Calculated properties

Ba2Au(PO4)2 (C2/m) by r2SCAN meta-GGA => net magnetic moment μ 0.00 μ_B/atom
Ge₂In₃Mg₃Pt (P6̄2m) by r2SCAN meta-GGA => wavelength of the dip in R(λ) 530 nm, reflectivity at the bottom of the spectral dip 59 %
BaGe₂Pd₉ (I4₁/amd) by r2SCAN meta-GGA => average interband dielectric loss factor ε″ over the 800–2500 nm band 41
TiPt9Zn2 (P4/mmm) by r2SCAN meta-GGA => EFG V_zz (Ti) -0.31 ×10²¹ V/m², EFG asymmetry parameter η at the Ti site 0.00, Ti quadrupolar coupling constant C_Q (absolute value) 1.86 MHz, frequency of the uppermost Ti NQR line 0.398 MHz, EFG V_zz (Zn) 0.40 ×10²¹ V/m², EFG asymmetry parameter η at the Zn site 0.00
Ba₂BiLi (Fm3̄m) by r2SCAN+rVV10 => compression modulus 22 GPa
CsUO3Br (P21/m), +2% uniaxial strain along [010] by r2SCAN meta-GGA => static k value 10.0
CuMgNiZn (F4̄3m) by HSE06 hybrid DFT => compression modulus 102 GPa
CCl₁₈LiW₆ (P1) by r2SCAN+U => electron DOS effective mass 7.7 m_e, effective density of states in the conduction band at room temperature 5.3e+20 cm^-3, spacing of the two lowest conduction bands in the spin channel of the CBM 0.00 eV, spin splitting between the conduction band edges 0.01 eV, hole effective mass m_p* 37 m_e, m_h* (DOS) 8.7 m_e
Ba₃HfO₉TiZr (P3m1) by r2SCAN+D3(BJ)-ATM => static k value 67.5
F₇LaSr₂ (P3m1) by r2SCAN meta-GGA => static k value 11.4
2H-tantalum disulphide by r2SCAN+rVV10 => E_exf 22.6 meV/Å^2, exfoliation energy without dispersion correction 4.54 meV/Å^2
zincblende zinc monoselenide, In–Li defect pair (In_Zn–Li_Zn) by r2SCAN meta-GGA => association energy (energy released on pairing) for In_Zn[+1] + Li_Zn[-1] -> (In_Zn-Li_Zn)[0] 0.39 eV